{"compound": "MoPt12In3", "space_group": "P4/mmm", "method": "DFT-r2SCAN", "Mo-4d N(E_F) per eV per Mo atom": 0.91, "Pt-5d N(E_F) per eV per Pt atom": 0.59, "In-5s N(E_F) per eV per In atom": 0.058, "In-5p N(E_F) per eV per In atom": 0.070}
{"compound": "Ba2NiPt4Ge3", "space_group": "P-4m2, No. 115", "method": "DFT-r2SCAN", "Ba-5d N(E_F) per eV per Ba atom": 0.40, "Ni-3d N(E_F) per eV per Ni atom": 0.84, "Pt-5d N(E_F) per eV per Pt atom": 0.34, "Ge-4s N(E_F) per eV per Ge atom": 0.039, "Ge-4p N(E_F) per eV per Ge atom": 0.54}
{"compound": "Ca2Pd2Cd", "space_group": "Immm", "method": "DFT-r2SCAN", "Ca-3d N(E_F) per eV per Ca atom": 0.35, "Pd-4d N(E_F) per eV per Pd atom": 0.11, "Cd-4d N(E_F) per eV per Cd atom": 0.009}
{"compound": "AgHg2InSe4", "space_group": "Cm", "method": "r²SCAN+rVV10", "Ag-4d N(E_F) per eV per Ag atom": 0.011, "Hg-5d N(E_F) per eV per Hg atom": 0.001, "In-5s N(E_F) per eV per In atom": 0.00, "In-5p N(E_F) per eV per In atom": 0.00, "Se-4p N(E_F) per eV per Se atom": 0.010}
{"compound": "SrCaAuAl", "space_group": "Amm2", "method": "DFT-r2SCAN", "Sr-4d N(E_F) per eV per Sr atom": 0.82, "Ca-3d N(E_F) per eV per Ca atom": 0.58, "Au-5d N(E_F) per eV per Au atom": 0.082, "Al-3p N(E_F) per eV per Al atom": 0.94}
{"compound": "Pd3Au2Sn8", "space_group": "Cmmm, No. 65", "method": "DFT-r2SCAN", "Pd-4d N(E_F) per eV per Pd atom": 0.21, "Au-5d N(E_F) per eV per Au atom": 0.13, "Sn-5s N(E_F) per eV per Sn atom": 0.15, "Sn-5p N(E_F) per eV per Sn atom": 0.41}
{"compound": "Y2PdSn4", "space_group": "Amm2, No. 38", "method": "DFT-r2SCAN", "Y-4d N(E_F) per eV per Y atom": 0.44, "Pd-4d N(E_F) per eV per Pd atom": 0.15, "Sn-5s N(E_F) per eV per Sn atom": 0.027, "Sn-5p N(E_F) per eV per Sn atom": 0.23}
{"compound": "CaInGaBi", "space_group": "Pmmm", "method": "r²SCAN+rVV10", "Bi-6p N(E_F) per eV per Bi atom": 0.28}
{"compound": "Sc2Ni3Si5", "space_group": "Cmc21, No. 36", "method": "DFT-r2SCAN", "Sc-3d N(E_F) per eV per Sc atom": 0.49, "Ni-3d N(E_F) per eV per Ni atom": 0.22, "Si-3p N(E_F) per eV per Si atom": 0.12}
{"compound": "La6IrP2Se3", "space_group": "C2/m", "method": "r²SCAN+rVV10", "La-5d N(E_F) per eV per La atom": 0.68, "La-4f N(E_F) per eV per La atom": 0.071, "Ir-5d N(E_F) per eV per Ir atom": 0.18, "P-3p N(E_F) per eV per P atom": 0.070, "Se-4p N(E_F) per eV per Se atom": 0.049}
{"compound": "SrZn2Ga6", "space_group": "P4/mmm, No. 123", "method": "DFT-r2SCAN", "Sr-4d N(E_F) per eV per Sr atom": 0.27, "Zn-3d N(E_F) per eV per Zn atom": 0.011, "Ga-4s N(E_F) per eV per Ga atom": 0.080, "Ga-4p N(E_F) per eV per Ga atom": 0.27}
{"compound": "Nb2VSe2S4", "space_group": "P3m1, No. 156", "method": "r²SCAN+rVV10", "Nb-4d N(E_F) per eV per Nb atom": 1.03, "V-3d N(E_F) per eV per V atom": 0.064, "Se-4p N(E_F) per eV per Se atom": 0.021, "S-3p N(E_F) per eV per S atom": 0.13}
{"compound": "Gd4MgIr", "space_group": "F-43m, No. 216", "method": "DFT-r2SCAN", "Gd-5d N(E_F) per eV per Gd atom": 0.70, "Gd-4f N(E_F) per eV per Gd atom": 0.022, "Ir-5d N(E_F) per eV per Ir atom": 0.14}
{"compound": "Mg2Ag5In2", "space_group": "Amm2, No. 38", "method": "DFT-r2SCAN", "Ag-4d N(E_F) per eV per Ag atom": 0.026, "In-5s N(E_F) per eV per In atom": 0.050, "In-5p N(E_F) per eV per In atom": 0.33}
{"compound": "FePd15Bi4", "space_group": "P4/mmm, No. 123", "method": "DFT-r2SCAN", "Fe-3d N(E_F) per eV per Fe atom": 1.00, "Pd-4d N(E_F) per eV per Pd atom": 0.38, "Bi-6s N(E_F) per eV per Bi atom": 0.043, "Bi-6p N(E_F) per eV per Bi atom": 0.69}
{"compound": "K3Ce3MgS8", "space_group": "R-3m, No. 166", "method": "r²SCAN+rVV10", "Ce-5d N(E_F) per eV per Ce atom": 0.009, "Ce-4f N(E_F) per eV per Ce atom": 4.50, "S-3p N(E_F) per eV per S atom": 0.005}
{"compound": "CoAuGe2", "space_group": "R-3m, No. 166", "method": "DFT-r2SCAN", "Co-3d N(E_F) per eV per Co atom": 0.82, "Au-5d N(E_F) per eV per Au atom": 0.13, "Ge-4s N(E_F) per eV per Ge atom": 0.026, "Ge-4p N(E_F) per eV per Ge atom": 0.20}
{"compound": "Y4CBi2", "space_group": "I4/mmm", "method": "r²SCAN+rVV10", "Y-4d N(E_F) per eV per Y atom": 1.16, "C-2p N(E_F) per eV per C atom": 0.12, "Bi-6s N(E_F) per eV per Bi atom": 0.013, "Bi-6p N(E_F) per eV per Bi atom": 0.090}
{"compound": "Zr3PdZn3", "space_group": "Imm2, No. 44", "method": "DFT-r2SCAN", "Zr-4d N(E_F) per eV per Zr atom": 1.18, "Pd-4d N(E_F) per eV per Pd atom": 0.20, "Zn-3d N(E_F) per eV per Zn atom": 0.018}
{"compound": "TaW3", "space_group": "Cmmm", "method": "DFT-r2SCAN", "Ta-5d N(E_F) per eV per Ta atom": 0.33, "W-5d N(E_F) per eV per W atom": 0.27}
{"compound": "DyCo3B2", "space_group": "P6/mmm, No. 191", "method": "DFT-r2SCAN", "Dy-5d N(E_F) per eV per Dy atom": 0.19, "Co-3d N(E_F) per eV per Co atom": 0.40, "B-2p N(E_F) per eV per B atom": 0.18}
{"compound": "MnFe3", "space_group": "I4/mmm, No. 139", "method": "DFT-r2SCAN", "Mn-3d N(E_F) per eV per Mn atom": 0.57, "Fe-3d N(E_F) per eV per Fe atom": 0.53}
{"compound": "Li2Mg6Pd", "space_group": "P-3m1", "method": "DFT-r2SCAN", "Pd-4d N(E_F) per eV per Pd atom": 0.10}
{"compound": "Pt5As2", "space_group": "C2/c", "method": "DFT-r2SCAN", "Pt-5d N(E_F) per eV per Pt atom": 0.41, "As-4s N(E_F) per eV per As atom": 0.081, "As-4p N(E_F) per eV per As atom": 0.29}